Simulation summary

When distorted 1T-NbTe2 is calculated with vdW-DF3-opt2, the unit-cell volume is 468.5 Å³ and the number of formula units Z is 6.
We ran r2SCAN+D4 on NaCl-type YbSe and found that its unit-cell volume is 195.0 Å³, its number of atoms in the cell is 8 and its volume per atom is 24.38 Å³.